Computed values

Calculations on BeCsB3O6 (space group Pna21) with hybrid DFT (HSE06) yield a theoretical electronic band gap of 7.17 eV.

Calculations on B2 MgLu with DFT (r2SCAN) yield a PDOS(EF) of lutetium 5d orbitals per eV per atom of Lu of 1.62 and a PDOS(EF) of lutetium 4f orbitals per eV per atom of Lu of 0.001.

Calculations on a random alloy of Bi1.917Ir0.083Te3 (space group R-3m) with r²SCAN+rVV10 yield a mean nearest-neighbor Bi–Te bond distance of 3.16 Å and a mean nearest-neighbor Ir–Te bond distance of 2.71 Å.

With r²SCAN+SOC, we obtain for holes in InTaP2O8 (space group C2/m) a maximum PF/τ at 300 K of 12 ×10¹⁰ W/(m K² s), a maximum PF/τ at 600 K of 17 ×10¹⁰ W/(m K² s) and a maximum PF/τ at 900 K of 18 ×10¹⁰ W/(m K² s).

With DFT (r2SCAN), we obtain for tricopper silicide (Cu3Si) (space group I4/mmm) an interband ε2 at 0.5 eV of 54, an interband ε2 at 0.75 eV of 37, an interband ε2 at 1 eV of 30, an interband ε2 at 1.25 eV of 32, an interband ε2 at 1.5 eV of 19 and an interband ε2 at 2 eV of 8.2.

Calculations on ZnMgS2 (space group P-4m2) (temperature: 300) with hybrid DFT (HSE06) yield a c-axis lattice thermal conductivity at 300 K from the Boltzmann transport equation with HSE06 of 14.99 W m⁻¹ K⁻¹.

With r²SCAN+rVV10, we obtain for C16H15N3O6 (space group P1) an energy above the convex hull of 278 meV/atom, a cohesive energy of the solid of 5.01 eV atom⁻¹ and a density of 1.67 g/cm³.

With DFT (r2SCAN), we obtain for InNiCa (space group Pnma) a density of states at the Fermi level of 0.54 per eV per atom.